PaInBa2O6 (Fm-3m) was studied in r2SCAN meta-GGA, where its number of electrons in occupied 5p states per Ba atom equals 5.9, its DOS-weighted average of E − E_VBM over occupied Ba 5p states equals -11.37 eV, its number of electrons in occupied 5s states per In atom equals 0.6, its DOS-weighted average of E − E_VBM over occupied In 5s states equals -4.87 eV, its number of electrons in occupied 5p states per In atom equals 0.8 and its DOS-weighted average of E − E_VBM over occupied In 5p states equals -3.05 eV.
Pd2Y2Ca (P4/mbm) was studied in r2SCAN meta-GGA, where its shear modulus equals 15.7 GPa, its Young's modulus equals 43.6 GPa, its lateral contraction ratio ν equals 0.39, its theoretical density equals 5.87 g/cc, its B equals 66.9 GPa and its universal anisotropy equals 0.62.
Ga3AuPd4Ca2 (P-4m2) was studied in r2SCAN meta-GGA, where its ΔEf equals -0.7 eV atom⁻¹.
A neutral cesium vacancy (VCs) in SnCs4O4 (P21/c) (4e site (0.42, 0.18, 0.79), under Cs-rich conditions) was studied in r2SCAN+rVV10, where its formation energy equals 3.6 eV.
Al6ZrSc2 (P6/mmm) was studied in r2SCAN meta-GGA, where its resistivity × MFP, worst axis equals 34.0 ×10⁻¹⁶ Ω m².
Within r2SCAN meta-GGA, Al4Fe3 (I4/mmm) is found to have a computed energy gap of 0.0 eV.
Co6FeMo (P4/mmm) was studied in r2SCAN meta-GGA, where its magnetic moment per atom equals 1.2 μB per atom.
C16H4N4Cl4 (P-1) was studied in r2SCAN+rVV10, where its band gap pressure coefficient equals -64.1 meV/GPa, its computed volumetric deformation potential of the energy gap equals 0.80 eV, its computed volume deformation potential of the minimum direct band gap equals 0.31 eV and its B equals 12.5 GPa.
Within r2SCAN meta-GGA, ZnBeSe2 (Pna21) is found to have a computed minimum direct band gap of 3.17 eV.
Within r2SCAN meta-GGA, ZnCu2SiSeS3 (Cm) is found to have a theoretical density of 4.41 g/cc, a ΔE vs. competing phases of 10 meV atom⁻¹ and an E_coh of 3.79 eV atom⁻¹.
Within HSE06 with spin–orbit coupling, GaAs/In0.0625Al0.1875Ga0.75As grown on GaAs(001) is found to have an electron barrier from the first layer into the second layer of 0.0745 eV, a hole barrier from the first layer into the second layer of 0.0771 eV, a computed band gap Eg of the first layer of 1.30 eV and a computed band gap Eg of the second layer of 1.46 eV.
Within r2SCAN meta-GGA, alpha-tungsten diphosphide is found to have a N(EF) with SOC of 0.24 per eV per atom and a cohesive energy with SOC of 5.15 eV atom⁻¹.
Within r2SCAN+rVV10, Au3Pd3Te8 (R-3m) is found to have a plasma frequency of 2.94 eV, a r.m.s. Fermi speed of 3.82 ×10⁵ m/s, an interconnect figure of merit ρλ of 23.4 ×10⁻¹⁶ Ω m², an ωp,min of 2.93 eV, a largest principal plasma frequency of 2.94 eV and a best-axis ρλ of 23.0 ×10⁻¹⁶ Ω m².
Zn5MgS6 (C222) was studied in PET-OMAD-S+D3(BJ) (machine-learned potential), where its atomic volume equals 19 Å³/atom.
SnRb2H4 (P21/m) was studied in r2SCAN meta-GGA, where its E_hull equals 30 meV atom⁻¹, its E_coh equals 2.17 eV atom⁻¹, its theoretical density equals 3.07 g/cc and its spin-orbit-corrected formation energy per atom equals -0.157 eV atom⁻¹.
Within r2SCAN+rVV10, AgTl2I3 (R-3) is found to have a conduction-band density-of-states effective mass of 0.52 m_0, an effective conduction band density of states (300 K) of 9.5e+18 per cm³, an E_CB2 − E_CB1 of 0.47 eV, an effective mass of a hole (m*h) of 1.3 m_0, a density-of-states mass md* for holes of 4.0 m_0 and an effective density of states in the valence band at 300 K of 2e+20 per cm³.
RhSbSe (P213) was studied in r2SCAN meta-GGA, where its E_hull equals 0.0 meV atom⁻¹, its E_coh equals 4.14 eV atom⁻¹, its theoretical density equals 8.36 g/cc and its spin-orbit-corrected formation energy per atom equals -0.633 eV atom⁻¹. In experiments on it, the density is 8.56 g/cm³ (pyrite type, 298 K, ordered, X-ray density).
Al8Ru (I4/mmm) was studied in r2SCAN meta-GGA (remark: elastically unstable), where its 11 component of the elastic stiffness tensor in Voigt notation equals 122 GPa, its 12 component of the elastic stiffness tensor in Voigt notation equals 135 GPa, its 13 component of the elastic stiffness tensor in Voigt notation equals 85.0 GPa, its 33 component of the elastic stiffness tensor in Voigt notation equals 178 GPa, its 44 component of the elastic stiffness tensor in Voigt notation equals 28.1 GPa and its 66 component of the elastic stiffness tensor in Voigt notation equals 64.0 GPa.
Electron transport in La5B4N9 (Pbcm) was studied in r2SCAN with spin–orbit coupling, where its highest power factor normalised by the relaxation time at 300 K equals 9.3 ×10¹⁰ W/(m K² s), its highest power factor normalised by the relaxation time at 600 K equals 16 ×10¹⁰ W/(m K² s) and its highest power factor normalised by the relaxation time at 900 K equals 20 ×10¹⁰ W/(m K² s).
MoCl6 (P-31m) (at 2 GPa) was studied in r2SCAN+D3(BJ) (remark: doubtful), where its effective mass of electrons equals 0.84 m_0.
Within r2SCAN meta-GGA, Al3Ni6Mg (P21/m) is found to have a 44 component of the elastic stiffness tensor in Voigt notation of 80.0 GPa, a 55 component of the elastic stiffness tensor in Voigt notation of 49.4 GPa, a 66 component of the elastic stiffness tensor in Voigt notation of 107 GPa, a 15 component of the elastic stiffness tensor in Voigt notation of -52.3 GPa, a 25 component of the elastic stiffness tensor in Voigt notation of 22.8 GPa and a 35 component of the elastic stiffness tensor in Voigt notation of 21.5 GPa.
Al2AuNi3Zr2 (P3m1) was studied in r2SCAN meta-GGA, where its orbital-resolved DOS at EF for Zr 4d (eV⁻¹ per Zr atom) equals 0.46, its orbital-resolved DOS at EF for Ni 3d (eV⁻¹ per Ni atom) equals 0.21, its orbital-resolved DOS at EF for Au 5d (eV⁻¹ per Au atom) equals 0.047 and its orbital-resolved DOS at EF for Al 3p (eV⁻¹ per Al atom) equals 0.20.
a (11-2)-oriented yavapaiite-type BaTiP2O8 surface was studied in r2SCAN meta-GGA, where its valence band maximum below the vacuum level equals 7.4 eV.
Within r2SCAN+U, VLi4F7 (F-43m) is found to have a magnetic moment per atom of 0.2 μB per atom.